DFT (r2SCAN) gives full-Heusler InNi2Sc a total spin moment per formula unit of 0.00 μB.
r²SCAN0 gives pyrite-type manganese diselenide (remark: in its own antiferromagnetic order) a magnetic moment of 0.00 μB per formula unit.
DFT (r2SCAN) gives intermetallic CoPt2 (#139) a magnetic moment of 2.72 μB/formula unit.
r²SCAN+rVV10 gives the cesium silver chromium bromide Cs2AgCrBr6 (#225) a magnetic moment of 0.00 μB/formula unit.
r²SCAN+rVV10 predicts that the manganese antimonide MnSb3 (#204) has a M_tot of 0.00 μB per formula unit.
revPBE+D3 gives the lanthanum germanide La5Ge3 (#193) a total magnetic moment of 0.00 μB per formula unit.
DFT (r2SCAN) gives L21 AlNbNi2 a net moment of 0.00 μB/formula unit.
DFT (r2SCAN) predicts that the yttrium manganese oxide Y2MnO4 (#64) has a total magnetic moment of 0.00 μB/formula unit.
DFT (r2SCAN) predicts that intermetallic MnCo4Ni4 (#139) has a magnetic moment of 13.65 μB/formula unit.
r²SCAN+rVV10 gives rubidium tetraselenotungstate (#62) a magnetic moment per formula unit of 0.00 μB.
WC gives intermetallic V2Pd5Rh (#139) (remark: another spin order may be lower) a total spin moment of 1.5 μB/formula unit.
HSE06+D3 gives TiSnSe3 (Pnma) a magnetic moment per formula unit of 0.00 μB.
PBE+U predicts that the titanium vanadium oxide Ti2VO5 (#63) has a M_tot of 3.00 μB per formula unit.
DFT (r2SCAN) gives the yttrium beryllium silicide Y2BeSi2 (#38) a total spin moment of 0.21 μB/formula unit.
DFT (r2SCAN) predicts that delta-NiIn (Pm-3m) has a magnetic moment of 0.00 μB per formula unit.
r²SCAN+rVV10 gives Ge2P4Si (#55) a total spin moment per formula unit of 0.00 μB.
DFT (r2SCAN) predicts that intermetallic Ti2CoAg (#139) (remark: doubtful; another spin order may be lower) has a magnetic moment of 1.63 μB/formula unit.
hybrid DFT (HSE06) gives cubic BaFeO3 a magnetic moment of 4.00 μB per formula unit.
BEEF-vdW gives intermetallic RuNi4Ag3 (#1) (remark: another spin order may be lower) a M_tot of 2.31 μB per formula unit.
HSE03 gives iron mononitride (#139) a net magnetisation per formula unit of 0.00 Bohr magnetons.
r²SCAN+rVV10 gives intermetallic Ti2TaTc2 (#107) a total magnetic moment of 0.00 μB/formula unit.
r²SCAN+rVV10 gives BRbSe3Tl2 (#4) a total magnetic moment of 0.00 μB per formula unit.
DFT (r2SCAN) gives barium polonide (#225) a magnetic moment of 0.00 μB/formula unit.
DFT (r2SCAN) gives intermetallic Ni3ZnGa2 (#164) a net moment of 0.00 μB/formula unit.